According to r2SCAN, Mg2Rh5B3 in P4/mbm (remark: metallic, and in good metals electrons carry most of the heat) has a longitudinal wave speed cL of 5.92 km s⁻¹, a shear sound velocity of 2.51 km s⁻¹, an average sound speed v_avg of 2.84 km s⁻¹, a θ_Debye of 373 K and a minimum phonon thermal conductivity of 1.2 W/mK.